Simulation summary

r2SCAN+rVV10, averaged at 300 K run on B3Ga2O9Tl in #9 finished: mean hole mass = 3.86 mₑ
r2SCAN+rVV10, averaged at 300 K run on KSnO2 in P21/c finished: mean hole mass = 3.14 mₑ